## stishovite (SiO2) [P42/mnm]
LDA results
total energy with respect to the P3121 structure: 4.88 meV per atom